Simulation summary

* MoAlP (space group P4/nmm), (001) surface: r²SCAN E_vac − E_F 5.10 eV